Simulation summary

LAK gives CsCl-type CsI [Pm-3m] a cell volume of 98.58 Å³ and a number of formula units Z of 1.
hybrid DFT (HSE06) gives CdCa$_3$O$_4$ [Pmmm, no. 47] a unit-cell volume of 108.5 Å³, a number of formula units Z of 1 and a volume per atom of 13.57 Å³.
r2SCAN+rVV10 gives zirconium dicarbonate (Zr(CO$_3$)$_2$) [P31c, no. 159] a unit cell volume of 970.6 Å³ and a number of formula units Z of 8.
DFT (PBE) gives Ni3Cu3Sn2 [Pmm2] a cell volume V of 109.6 Å³ and a number of formula units Z of 1.
PET-OMAD-S+D3(BJ) (machine-learned potential) gives Zn$_3$Cd$_4$Te$_7$ [Imm2, no. 44] a volume of the conventional unit cell (Z = 2) of 847.2 Å³.
DFT (r2SCAN) predicts that Zn2STe [I-42d] has a unit-cell volume (16 atoms) of 379.2 Å³.
DFT (PBEsol) predicts that PtAg [P3m1, no. 156] has a unit cell volume of 62.50 Å³ and a number of formula units Z of 2.
PET-OMAD-S (machine-learned potential) gives aluminium antimonide (AlSb) [I$\bar{4}$m2, no. 119] a volume of the conventional unit cell of 90.57 Å³ and a number of formula units Z of 2.
hybrid DFT (HSE06) predicts that Co$_3$Ta [P6$_3$/mmc, no. 194] has a volume of the conventional unit cell of 91.97 Å³ and a number of formula units Z of 2.
vdW-DF2 predicts that Ba2Ag2Pd2Sb3 [I-4m2] has a unit cell volume of 565.1 Å³ and a number of formula units Z of 2.
DFT (r2SCAN) predicts that NiRu$_3$ [Pmm2, no. 25] has a unit-cell volume of 51.37 Å³ and a number of formula units Z of 1.
PBE+D3(BJ) gives ZrSSe [R3m] a conventional cell volume (hexagonal axes, 9 atoms) of 207.5 Å³.
DFT (r2SCAN) gives Al$_2$Zn$_2$O$_5$ [I2$_1$2$_1$2$_1$, no. 24] a conventional cell volume (144 atoms) of 1368 Å³.
DFT (r2SCAN) gives ordered Ba$_{0.5}$Ca$_{0.5}$Al$_4$ [P4/mmm, no. 123] a conventional cell volume (10 atoms) of 223.0 Å³.
DFT (PBEsol) gives TaVNi6 [Cmmm] a unit cell volume of 181.8 Å³, a number of atoms in the cell of 16 and a volume per atom of 11.36 Å³.
DFT (PBEsol) gives brannerite-type CdV2O6 [C2/m] a volume of the unit cell (18 atoms) of 212.3 Å³.
rVV10 gives ordered ZrS$_{1.5}$Te$_{0.5}$ [P3m1, no. 156] a volume of the unit cell (6 atoms) of 150.3 Å³.
DFT (PBEsol) predicts that ordered Rb$_{0.5}$K$_{0.5}$C [Cc, no. 9] has a volume of the conventional unit cell (32 atoms) of 846.2 Å³.
DFT (r2SCAN) predicts that In$_3$Pd$_{12}$Cr [P4/mmm, no. 123] has a volume of the unit cell of 250.6 Å³ and a number of formula units Z of 1.
B3LYP predicts that Cu$_3$AsSe$_2$S$_2$ [C2, no. 5] has a volume of the conventional unit cell (16 atoms) of 338.2 Å³.
DFT (r2SCAN) gives Nb$_4$CAs$_2$ [Pbam, no. 55] a unit cell volume (14 atoms) of 224.3 Å³.
DFT (r2SCAN) gives BaCa(O2)2 [P-1] a unit cell volume of 90.54 Å³ and a number of formula units Z of 1.
GFN1-xTB (tight binding) predicts that TiS2 [P21/c] has a volume of the conventional unit cell of 208.1 Å³ and a number of formula units Z of 4.
rSCAN gives GaBNP [P3m1, no. 156] a unit-cell volume of 47.62 Å³, a number of atoms in the cell of 4 and a volume per atom of 11.90 Å³.